In2Ga2PAs3 in R3m was studied in DFT-r2SCAN, where its conventional cell volume (hexagonal axes) equals 598.5 Å³, its number of formula units Z equals 3 and its volume per atom equals 24.94 Å³.

Within DFT-r2SCAN, Pb5S3Te2 in I4/mmm is found to have a unit-cell volume of 598.4 Å³ and a number of atoms in the cell of 20.

Sc4IrCo3 in P4/mmm was studied in SevenNet-l3i5 (machine-learned potential), where its unit cell volume equals 125.3 Å³ and its number of atoms in the cell equals 8.

Al3Ga2P4As in No. 160 was studied in DFT-PBEsol, where its unit cell volume (hexagonal axes) equals 624.1 Å³, its number of formula units Z equals 3 and its volume per atom equals 20.80 Å³.

Within DFT-HSE06, Zn4Ca in No. 139 is found to have a volume of the conventional unit cell (Z = 2) of 195.4 Å³.

Within DFT-r2SCAN, Pd4BaF12 in No. 229 is found to have a volume of the conventional unit cell (Z = 2) of 567.8 Å³.

Within DFT-PBEsol, MoHfSi in No. 156 is found to have a unit-cell volume of 51.93 Å³ and a number of atoms in the cell of 3.

Within DFT-PBEsol, gamma-CuBr in F-43m is found to have a volume of the unit cell of 174.2 Å³ and a number of formula units Z of 4.

W2La3N6 in No. 139 was studied in DFT-r2SCAN, where its volume of the unit cell equals 320.8 Å³ and its number of formula units Z equals 2.

Within r2SCAN+rVV10, CoRbSe2 in No. 15 is found to have a volume of the conventional unit cell (16 atoms) of 449.4 Å³ and a volume per atom of 28.09 Å³.

Ga3ZnCa in No. 119 was studied in DFT-r2SCAN, where its volume of the unit cell (Z = 2) equals 190.6 Å³.

Within DFT (LDA), Nb2O5 in I4/mmm is found to have a cell volume V of 258.6 Å³ and a number of atoms in the cell of 14.

Within PET-OMat-S (machine-learned potential), lanthanum lutetium oxide (LaLuO3) in No. 187 is found to have a unit-cell volume (Z = 1) of 100.1 Å³.

Within MACE-MPA-0 (machine-learned potential), Zr2NC in No. 166 is found to have a unit-cell volume (hexagonal axes) of 151.2 Å³ and a number of formula units Z of 3.

Mo3Ru3AgAl in Pmm2 was studied in DFT-r2SCAN, where its unit cell volume equals 119.1 Å³, its number of atoms in the cell equals 8 and its volume per atom equals 14.89 Å³.

Within r2SCAN+rVV10, Cu4TiAs2P2 in No. 166 is found to have a volume of the conventional unit cell (hexagonal axes, Z = 6) of 841.9 Å³ and a volume per atom of 15.59 Å³.